First-principles data

Ni12La5CsGe12 (space group P2/c) by r²SCAN -> mass density 7.18 g/cc, E_compound − E_competing phases 24 meV per atom, atomization energy per atom 4.70 eV per atom, D(EF) 0.64 per eV per atom